Computed values

Calculations on monoclinic ordered Bi₂Se₂.₅S₀.₅ in C2/m with HSE06 + spin-orbit coupling yield a largest principal value of the undoped σ/τ tensor at 300 K of 1.2 ×10¹⁸ per Ω m s, a largest principal value of the undoped σ/τ tensor at 600 K of 6.0 ×10¹⁸ per Ω m s, a largest principal value of the undoped σ/τ tensor at 900 K of 14 ×10¹⁸ per Ω m s, a σ2/τ (undoped, 300 K) of 0.63 ×10¹⁸ per Ω m s, a σ2/τ (undoped, 600 K) of 3.4 ×10¹⁸ per Ω m s and a σ2/τ (undoped, 900 K) of 8.8 ×10¹⁸ per Ω m s. With HSE06 + spin-orbit coupling, we obtain for BeSiAsP in I212121 an intrinsic conductivity normalised by the relaxation time τ at 900 K of 0.00066 ×10¹⁸ per Ω m s. Calculations on Ca4In2N in I41/amd with HSE06 + spin-orbit coupling yield an undoped electrical conductivity over relaxation time along the a axis at 300 K of 210 ×10¹⁸ per Ω m s, an undoped electrical conductivity over relaxation time along the a axis at 600 K of 210 ×10¹⁸ per Ω m s, an undoped electrical conductivity over relaxation time along the a axis at 900 K of 210 ×10¹⁸ per Ω m s, a σcc/τ at zero doping and T = 300 K of 54 ×10¹⁸ per Ω m s, a σcc/τ at zero doping and T = 600 K of 51 ×10¹⁸ per Ω m s and a σcc/τ at zero doping and T = 900 K of 48 ×10¹⁸ per Ω m s. With HSE06 + spin-orbit coupling, we obtain for monoclinic BiTeS in C2/m a largest principal value of the undoped σ/τ tensor at 300 K of 13 ×10¹⁸ per Ω m s, a largest principal value of the undoped σ/τ tensor at 600 K of 23 ×10¹⁸ per Ω m s, a largest principal value of the undoped σ/τ tensor at 900 K of 39 ×10¹⁸ per Ω m s, a σ2/τ (undoped, 300 K) of 4.2 ×10¹⁸ per Ω m s, a σ2/τ (undoped, 600 K) of 6.7 ×10¹⁸ per Ω m s and a σ2/τ (undoped, 900 K) of 9.7 ×10¹⁸ per Ω m s. Calculations on monoclinic AuSiAs in C2 with r²SCAN + spin-orbit coupling (remark: The undoped crystal's own electrons and holes change the coefficient by 10 μV/K or more up to 10¹⁸ per cm³ at 600 K and up to 10¹⁹ at 900 K, and the second set's often at heavier doping and lower temperature too. Those values hang on the gap, and on giving electrons and holes the same relaxation time. r2SCAN usually makes a gap too narrow. HSE06 gives these bands a gap of 0.78 eV) yield an intrinsic conductivity normalised by the relaxation time τ at 300 K of 3.2e-05 ×10¹⁸ per Ω m s, an intrinsic conductivity normalised by the relaxation time τ at 600 K of 0.038 ×10¹⁸ per Ω m s and an intrinsic conductivity normalised by the relaxation time τ at 900 K of 0.54 ×10¹⁸ per Ω m s. Calculations on Cu2ZnSnTe2Se2 in Fmm2 with r²SCAN + spin-orbit coupling (remark: The undoped crystal's own electrons and holes change the coefficient by 10 μV/K or more up to 10²⁰ per cm³ at 300 K, up to 10²⁰ at 600 K and up to 10²¹ at 900 K, and the second set's often at heavier doping and lower temperature too. Those values hang on the overlap, and on giving electrons and holes the same relaxation time. r2SCAN can close a real gap. HSE06 gives these bands a gap of 0.19 eV) yield a σcc/τ at zero doping and T = 300 K of 6.1 ×10¹⁸ per Ω m s, a σcc/τ at zero doping and T = 600 K of 7.3 ×10¹⁸ per Ω m s and a σcc/τ at zero doping and T = 900 K of 9.2 ×10¹⁸ per Ω m s. With r²SCAN + spin-orbit coupling, we obtain for Ag6GeO4(SO4) in I41/amd (remark: The undoped crystal's own electrons and holes change the coefficient by 10 μV/K or more up to 10²⁰ per cm³ at 300 K, up to 10²⁰ at 600 K and up to 10²¹ at 900 K, and the second set's often at heavier doping and lower temperature too. Those values, of which some even have their sign reversed, hang on the gap, and on giving electrons and holes the same relaxation time. r2SCAN can close a real gap. HSE06 gives these bands a gap of 0.78 eV) an undoped electrical conductivity over relaxation time along the a axis at 300 K of 1.2 ×10¹⁸ per Ω m s, an undoped electrical conductivity over relaxation time along the a axis at 600 K of 3.1 ×10¹⁸ per Ω m s, an undoped electrical conductivity over relaxation time along the a axis at 900 K of 5.3 ×10¹⁸ per Ω m s, a σcc/τ at zero doping and T = 600 K of 3.5 ×10¹⁸ per Ω m s and a σcc/τ at zero doping and T = 900 K of 6.3 ×10¹⁸ per Ω m s. With HSE06 + spin-orbit coupling, we obtain for WC-type NbN an intrinsic conductivity normalised by the relaxation time τ at 300 K of 16 ×10¹⁸ per Ω m s, an intrinsic conductivity normalised by the relaxation time τ at 600 K of 19 ×10¹⁸ per Ω m s and an intrinsic conductivity normalised by the relaxation time τ at 900 K of 24 ×10¹⁸ per Ω m s. Calculations on monoclinic Ag₂HgGeTeS₃ in Cm with HSE06 + spin-orbit coupling yield a largest principal value of the undoped σ/τ tensor at 600 K of 0.0029 ×10¹⁸ per Ω m s, a largest principal value of the undoped σ/τ tensor at 900 K of 0.070 ×10¹⁸ per Ω m s, a σ2/τ (undoped, 600 K) of 0.0024 ×10¹⁸ per Ω m s, a σ2/τ (undoped, 900 K) of 0.056 ×10¹⁸ per Ω m s, a relaxation-time-normalized conductivity at 600 K (undoped, third-highest principal value) of 0.0019 ×10¹⁸ per Ω m s and a relaxation-time-normalized conductivity at 900 K (undoped, third-highest principal value) of 0.045 ×10¹⁸ per Ω m s. Calculations on orthorhombic CaSn₄Se₅ in Immm with r²SCAN + spin-orbit coupling (remark: The undoped crystal's own electrons and holes change the coefficient by 10 μV/K or more up to 10¹⁸ per cm³ at 300 K, up to 10¹⁹ at 600 K and up to 10¹⁹ at 900 K, and the second set's often at heavier doping and lower temperature too. Those values hang on the gap, and on giving electrons and holes the same relaxation time. r2SCAN usually makes a gap too narrow. HSE06 gives these bands a gap of 0.23 eV) yield an intrinsic conductivity normalised by the relaxation time τ at 300 K of 0.12 ×10¹⁸ per Ω m s, an intrinsic conductivity normalised by the relaxation time τ at 600 K of 1.1 ×10¹⁸ per Ω m s and an intrinsic conductivity normalised by the relaxation time τ at 900 K of 3.1 ×10¹⁸ per Ω m s. Calculations on YAg2SbS4 in P2/m with r²SCAN + spin-orbit coupling (remark: The undoped crystal's own electrons and holes change the coefficient by 10 μV/K or more up to 10¹⁸ per cm³ at 600 K and up to 10¹⁹ at 900 K, and the second set's often at heavier doping and lower temperature too. Those values hang on the gap, and on giving electrons and holes the same relaxation time. r2SCAN usually makes a gap too narrow. HSE06 gives these bands a gap of 0.79 eV) yield an intrinsic conductivity normalised by the relaxation time τ at 300 K of 0.00015 ×10¹⁸ per Ω m s, an intrinsic conductivity normalised by the relaxation time τ at 600 K of 0.050 ×10¹⁸ per Ω m s and an intrinsic conductivity normalised by the relaxation time τ at 900 K of 0.53 ×10¹⁸ per Ω m s. With HSE06, we obtain for tetragonal Dy₂O₂Te in I4/mmm an undoped electrical conductivity over relaxation time along the a axis at 900 K of 0.0012 ×10¹⁸ per Ω m s and a σcc/τ at zero doping and T = 900 K of 3.4e-05 ×10¹⁸ per Ω m s. Calculations on tetragonal ordered AlSb₀.₅As₀.₅ in P4̄m2 with HSE06 + spin-orbit coupling yield an intrinsic conductivity normalised by the relaxation time τ at 600 K of 3.5e-05 ×10¹⁸ per Ω m s and an intrinsic conductivity normalised by the relaxation time τ at 900 K of 0.0030 ×10¹⁸ per Ω m s. With r²SCAN + spin-orbit coupling, we obtain for monoclinic Cu₃GaAl₂Se₆ in C2 (remark: The undoped crystal's own electrons and holes change the coefficient by 10 μV/K or more up to 10¹⁸ per cm³ at 900 K, and the second set's often at heavier doping and lower temperature too. Those values hang on the gap, and on giving electrons and holes the same relaxation time. r2SCAN usually makes a gap too narrow. HSE06 gives these bands a gap of 1.87 eV) a largest principal value of the undoped σ/τ tensor at 600 K of 9.6e-05 ×10¹⁸ per Ω m s, a largest principal value of the undoped σ/τ tensor at 900 K of 0.0070 ×10¹⁸ per Ω m s, a σ2/τ (undoped, 600 K) of 9.3e-05 ×10¹⁸ per Ω m s, a σ2/τ (undoped, 900 K) of 0.0070 ×10¹⁸ per Ω m s, a relaxation-time-normalized conductivity at 600 K (undoped, third-highest principal value) of 8.7e-05 ×10¹⁸ per Ω m s and a relaxation-time-normalized conductivity at 900 K (undoped, third-highest principal value) of 0.0063 ×10¹⁸ per Ω m s. Calculations on Ca2In2S5 in P-3m1 with HSE06 + spin-orbit coupling yield an intrinsic conductivity normalised by the relaxation time τ at 900 K of 0.00020 ×10¹⁸ per Ω m s. Calculations on PrAuSn in P63mc with r²SCAN + spin-orbit coupling (remark: The undoped crystal's own electrons and holes change the coefficient by 10 μV/K or more up to 10²⁰ per cm³ at 300 K, up to 10²⁰ at 600 K and up to 10²⁰ at 900 K, and the second set's often at heavier doping and lower temperature too. Those values, of which some even have their sign reversed, hang on the overlap, and on giving electrons and holes the same relaxation time. r2SCAN can close a real gap. In the DFT code and without spin-orbit coupling, HSE06 gives these bands no gap) yield an intrinsic conductivity normalised by the relaxation time τ at 300 K of 39 ×10¹⁸ per Ω m s, an intrinsic conductivity normalised by the relaxation time τ at 600 K of 44 ×10¹⁸ per Ω m s and an intrinsic conductivity normalised by the relaxation time τ at 900 K of 48 ×10¹⁸ per Ω m s.